DFT results

Q: What does r²SCAN give for Al4 Ge1 O8 (C2/m)?
A: The ΔE_f is -2.96 eV/atom.

Q: What does r²SCAN give for Ag4 Ba1 Sn1 (F-43m)?
A: The ΔE_f is -0.20 eV/atom.

Task: estimate the r²SCAN result for K4 Mg2 Pb1 Sn1 (Amm2).
Answer: ΔE_f -0.24 eV/atom

Q: What does MACE-MPA-0 (machine-learned potential) give for Cu1 Mg1 Sc2 (P4/mmm)?
A: The ΔE_f is -0.14 eV/atom.